monoclinic SrGa₂Ge₂O₈ [P2₁/c] was studied in r²SCAN, where its conventional cell volume equals 767.5 Å³ and its number of formula units Z equals 4. Within PET-OMat-S (machine-learned potential), monoclinic TaW [Pm] is found to have a unit cell volume of 102.6 Å³ and a number of formula units Z of 3. Within r²SCAN, La₂Sn₂O₇ pyrochlore is found to have a unit cell volume of 1236 Å³ and a number of formula units Z of 8. trigonal HfMoNb [P3m1] was studied in PET-OMAD-S (machine-learned potential), where its unit cell volume (3 atoms) equals 53.17 Å³. Within LDA, trigonal Mo₂TiS₆ [P-31m] is found to have a unit cell volume of 149.5 Å³ and a number of formula units Z of 1. Within r²SCAN, Fe2P-type Mn2P [P-62m] is found to have a volume of the conventional unit cell (9 atoms) of 112.0 Å³ and a volume per atom of 12.45 Å³. Within optPBE-vdW, monoclinic SO₂ [C2/c] is found to have a unit cell volume of 170.7 Å³ and a number of atoms in the cell of 12. orthorhombic Mg₂Pd₈Si [Immm] was studied in r²SCAN, where its unit cell volume equals 336.8 Å³ and its number of formula units Z equals 2. Within r2SCAN+rVV10, triclinic NaMgAl₆Te₁₀ [P1] is found to have a cell volume V (36 atoms) of 1149 Å³. tetragonal LiZn₂GaS₄ [I-42m] was studied in r²SCAN, where its volume of the conventional unit cell equals 314.4 Å³ and its number of formula units Z equals 2. Within MS2, monoclinic NaSb [P2₁/c] is found to have a cell volume V (16 atoms) of 469.9 Å³ and a volume per atom of 29.37 Å³. monoclinic Mg₃WN₄ [Pm] was studied in r2SCAN+rVV10, where its cell volume (48 atoms) equals 615.4 Å³. hexagonal RbICl₂ [P6₃/mmc] was studied in r²SCAN, where its unit cell volume (Z = 2) equals 375.6 Å³ and its volume per atom equals 46.95 Å³. Within r²SCAN, orthorhombic HoErLuYO₆ [Ibca] is found to have a volume of the unit cell (Z = 8) of 1154 Å³. monoclinic Zn₇S₃Te₃Se [Cm] was studied in GGA-PBEsol, where its cell volume (Z = 2) equals 648.7 Å³. tetragonal Ti₄FeAu₃ [P4/mmm] was studied in GGA-PBEsol, where its unit cell volume (8 atoms) equals 122.8 Å³ and its volume per atom equals 15.35 Å³. triclinic Y₄Zr₃O₁₂ [P1] was studied in r²SCAN, where its unit cell volume equals 251.6 Å³ and its number of formula units Z equals 1. Within r2SCAN+SOC, Nb2P3 [P-6m2] is found to have a volume of the unit cell of 85.03 Å³, a number of atoms in the cell of 5 and a volume per atom of 17.01 Å³. triclinic HgFeF₆ [P-1] was studied in r2SCAN+U, where its unit-cell volume (Z = 1) equals 112.3 Å³. Within r²SCAN, TiV3O8 [Immm] is found to have a conventional cell volume of 238.9 Å³, a number of formula units Z of 2 and a volume per atom of 9.953 Å³. Within HSE, rhombohedral LuMg₂TaO₆ [R3] is found to have a volume of the conventional unit cell (hexagonal axes) of 344.1 Å³ and a number of atoms in the cell of 30. Within GGA-PBEsol, Hf3ZrO2 [C2/m] is found to have a volume of the unit cell of 361.8 Å³ and a number of formula units Z of 4. Cu2GaAlSeS3 [P1] was studied in HISS, where its unit cell volume (8 atoms) equals 154.8 Å³. Within GGA-PBEsol, zinc-blende GaSb [F-43m] is found to have a unit cell volume of 228.3 Å³ and a number of formula units Z of 4. trigonal WSiP₃ [P-3m1] was studied in rev-vdW-DF2, where its conventional cell volume equals 179.4 Å³ and its number of formula units Z equals 2. Within LDA, rhombohedral Sc₃NO₃ [R-3m] is found to have a volume of the unit cell (hexagonal axes) of 502.4 Å³ and a number of formula units Z of 6. orthorhombic La₃Ga₂Al₉ [Immm] was studied in r²SCAN, where its unit-cell volume (28 atoms) equals 587.4 Å³. tetragonal K₅AgO₂Te [P4/mmm] was studied in PET-MAD-S 1.6 (machine-learned potential), where its unit cell volume (Z = 1) equals 266.7 Å³. orthorhombic C₄N₆ [Cmce] was studied in r²SCAN, where its unit cell volume equals 588.4 Å³ and its number of atoms in the cell equals 40. Within PET-OMat-S (machine-learned potential), tetragonal Ag₂MnPbS₄ [I-42m] is found to have a unit-cell volume of 386.9 Å³ and a number of atoms in the cell of 16. rhombohedral Cu₃SbTeS₃ [R3m] was studied in GGA-PBEsol, where its cell volume V (hexagonal axes) equals 499.5 Å³ and its number of formula units Z equals 3. SrCaZn2Sn2 [P3m1] was studied in r²SCAN (remark: doubtful: it relaxed to a cell whose proportions differ from the given one's by over 8%), where its unit cell volume equals 159.3 Å³, its number of formula units Z equals 1 and its volume per atom equals 26.56 Å³.